Calculated properties

DFT-PBEsol predicts that triclinic GeMg₄N₈Sn₃ (P1) has a lowest optical phonon frequency at Γ (imaginary shown as negative) of 114.9 cm⁻¹, a ⟨ε∞⟩ of 5.871 and a long-wavelength index of refraction (isotropic average) of 2.423.
DFT-r2SCAN gives Ca2YMg (P4mm) a plasma frequency ωp of 1.86 eV, an RMS Fermi velocity of 2.33 ×10⁵ m/s, a λ × ρ0 of 36.4 ×10⁻¹⁶ Ω m², a minimum plasma energy ħω_p of 1.81 eV, a max. plasma freq. of 1.88 eV and a ρ × λ (best axis) of 33.9 ×10⁻¹⁶ Ω m².
r²SCAN+U predicts that tetragonal FeO₈SnSr₄ (P4/mmm) has an average QTAIM atomic volume of Sr of 16.7 Å³, an average QTAIM atomic volume of Fe of 6.9 Å³, an average QTAIM atomic volume of Sn of 8.9 Å³ and an average QTAIM atomic volume of O of 14.3 Å³.
r²SCAN with spin–orbit coupling gives hole carriers in orthorhombic Cu₂SeSiTe₂ (Cmc2₁) (remark: The undoped crystal's own electrons and holes change the coefficient by 10 μV/K or more up to 10¹⁹ per cm³ at 600 K and up to 10²⁰ at 900 K, and the second set's often at heavier doping and lower temperature too. Those values, of which some even have their sign reversed, hang on the gap, and on giving electrons and holes the same relaxation time. r2SCAN usually makes a gap too narrow. HSE06 gives these bands a gap of 0.94 eV) a S (600 K, doping 1e+18 cm⁻³) of 89 uV/K, a S (600 K, doping 1e+19 cm⁻³) of 427 uV/K, a S (600 K, doping 1e+20 cm⁻³) of 263 uV/K and a S (600 K, doping 1e+21 cm⁻³) of 95 uV/K.